DFT results

crystal & symmetry & theory & result \\
\hline
α-divanadium pentoxide & - & PET-MAD-S 1.6 (machine-learned potential) & volume of the conventional unit cell 180.8 Å³; number of formula units Z 2; volume per atom 12.92 Å³ \\
Hf$_3$TiRh$_4$As$_4$ & No. 6 & HSE & unit cell volume 188.8 Å³; number of atoms in the cell 12; volume per atom 15.73 Å³ \\
silver thioaluminate & No. 156 & r²SCAN & unit cell volume (4 atoms) 73.32 Å³; volume per atom 18.33 Å³ \\
EuPt$_2$In$_6$Al & No. 139 & PBE+U & unit cell volume (20 atoms) 471.8 Å³ \\
MnPd$_4$Zn$_3$ & No. 47 & PET-OMat-S (machine-learned potential) & unit-cell volume (8 atoms) 117.1 Å³ \\
double perovskite Sr$_2$MnMoO$_6$ & No. 14 & r²SCAN & unit cell volume 253.8 Å³; number of atoms in the cell 20 \\
Cu2ZrS3 & C2/m & HISS & unit cell volume 462.8 Å³; number of atoms in the cell 24 \\
RbAu2PTe4 & I222 & WC & unit cell volume 518.9 Å³; number of formula units Z 2 \\
V$_2$Cl & No. 21 & GGA-PBE & volume of the conventional unit cell (Z = 2) 90.90 Å³ \\
PdPb$_3$P$_4$ & No. 121 & GGA-PBEsol & unit cell volume (Z = 2) 418.5 Å³; volume per atom 26.16 Å³ \\
AgBiOSe & No. 129 & HSE06+D3(BJ) & volume of the unit cell (Z = 2) 143.9 Å³; volume per atom 17.99 Å³ \\
CsRbHg2 & P-1 & GGA-PBEsol & volume of the conventional unit cell 348.0 Å³; number of formula units Z 2 \\